Calculated properties

| Crystal | Symmetry | Theory | Result |
|---|---|---|---|
| Al2CuO4 spinel | - | BLYP | unit cell volume 556.6 Å³; number of formula units Z 8 |
| orthorhombic In4S2SeTe3 | No. 44 | GGA-PBEsol | unit cell volume 514.9 Å³; number of formula units Z 2; volume per atom 25.74 Å³ |
| trigonal Mn2SrAs2 | No. 164 | vdW-DF3-opt2 | unit cell volume 108.6 Å³; number of formula units Z 1 |
| inverse perovskite AlSc3N | - | r2SCAN+rVV10 | unit cell volume 84.90 Å³; number of atoms in the cell 5 |
| tetragonal GaCd2LiSe4 | No. 82 | GGA-PBEsol | unit cell volume 404.5 Å³; number of formula units Z 2 |
| monoclinic Sn13O10F6 | No. 15 | r²SCAN | unit cell volume 2449 Å³; number of atoms in the cell 116 |
| cubic LiI | - | r²SCAN | unit cell volume 215.5 Å³; number of formula units Z 4; volume per atom 26.94 Å³ |
| orthorhombic SnSr2O4 | No. 55 | PBEsol+D3 | unit cell volume (14 atoms) 205.4 Å³ |
| orthorhombic MgYKTe3 | No. 63 | r2SCAN+rVV10 | unit cell volume 813.1 Å³; number of formula units Z 4; volume per atom 33.88 Å³ |
| Au2In | C2/m | r2SCAN-L | unit cell volume (12 atoms) 240.5 Å³ |
| tetragonal Zn4Er8Ba5O21 | No. 87 | r²SCAN | unit cell volume 1053 Å³; number of atoms in the cell 76 |
| rhombohedral AlZnCuBa | No. 160 | GGA-PBEsol | unit cell volume (hexagonal axes) 279.2 Å³; number of atoms in the cell 12 |
| monoclinic K9BaOC4N8F | No. 3 | r²SCAN | unit cell volume 441.4 Å³; number of atoms in the cell 24 |
| tetragonal NiRuY2 | No. 123 | r2SCAN+rVV10 | unit cell volume (Z = 1) 76.48 Å³ |
| SrSnF6 | Fm-3m | r2SCAN0 | unit cell volume 660.8 Å³; number of formula units Z 4 |
| cubic Au4ZrSc3 | No. 229 | r²SCAN | unit cell volume (Z = 2) 313.3 Å³ |
| orthorhombic MoTi5 | No. 65 | r²SCAN | unit cell volume 202.9 Å³; number of formula units Z 2 |
| Al2VS4 | R-3m | r2SCAN+rVV10 | unit cell volume (hexagonal axes, Z = 3) 417.9 Å³ |
| Ti3Mo5 | C2 | HSE | unit cell volume 248.6 Å³; number of atoms in the cell 16; volume per atom 15.54 Å³ |
| orthorhombic SnOHN | No. 36 | HSE06+D3 | unit cell volume (16 atoms) 168.8 Å³ |
| tetragonal TaAuCu2Te4 | No. 111 | r2SCANh | unit cell volume (8 atoms) 223.6 Å³ |
| orthorhombic SnTi2O5 | No. 59 | r²SCAN | unit cell volume (16 atoms) 205.6 Å³ |
| CuInSnGeAs4 | Pc | r²SCAN | unit cell volume (16 atoms) 397.3 Å³ |
| orthorhombic SnHfSi2O8 | No. 71 | GGA-PBE | unit cell volume (24 atoms) 246.9 Å³ |
| Na2PSe2S | C2/m | r2SCAN+rVV10 | unit cell volume 585.4 Å³; number of atoms in the cell 24 |
| monoclinic SnAu2MgSe3Te | No. 8 | LDA+U | unit cell volume (16 atoms) 429.9 Å³ |
| tetragonal HfO2 | No. 137 | GGA-PBEsol | unit cell volume (6 atoms) 65.59 Å³; volume per atom 10.93 Å³ |
| tetragonal Zn3BeSe4 | No. 121 | HSE | unit cell volume (16 atoms) 343.4 Å³; volume per atom 21.46 Å³ |
| tetragonal FeNb8 | No. 139 | r²SCAN | unit cell volume 307.0 Å³; number of formula units Z 2 |
| IrAu5 | Cmmm | GGA-PBEsol | unit cell volume 197.5 Å³; number of atoms in the cell 12 |
| WMo4 | Fmmm | GGA-PBEsol | unit cell volume 308.9 Å³; number of formula units Z 4 |
| Ti2VZn | P4/mmm | MACE-MPA-0 (machine-learned potential) | unit cell volume (Z = 1) 61.99 Å³ |